W4Re3CN2 (P-6m2) by r²SCAN → magnetic moment 0.00 μB/formula unit
trigonal ZrMo3S5Te3 (No. 156) by r2SCAN+D3(BJ) (remark: another spin order may be lower) → magnetic moment 0.81 μB/formula unit